First-principles data

1. double perovskite Sr2MgReO6: DFT (PBE) formation energy -2.47 eV/atom
2. LiSr2F4 (P-3m1): DFT (r2SCAN) formation energy -3.60 eV/atom
3. TiSiGe (Fdd2, #43): DFT (PBE) (remark: doubtful: it includes the strain energy of another functional's geometry) formation energy -0.46 eV/atom
4. Ta2Nb2C2TeS (Pmm2, #25), 3 + 3 superlattice: PET-OMAD-S (machine-learned potential) formation energy -0.35 eV/atom